First-principles data

We ran PET-OMat-S (machine-learned potential) on tetragonal FeNi5As in P4/mmm, No. 123 and found that its conventional cell volume is 84.73 Å³ and its number of formula units Z is 1. We ran PBE on CuO in P42/mmc and found that its conventional cell volume is 44.80 Å³ and its number of atoms in the cell is 4. We ran r2SCAN+rVV10 on tetragonal Ca4Sn3S5 in I4/mmm, No. 139 and found that its conventional cell volume (Z = 2) is 597.1 Å³. When CuC2As3 in Cmcm is calculated with LDA, the conventional cell volume is 365.5 Å³ and the number of formula units Z is 4.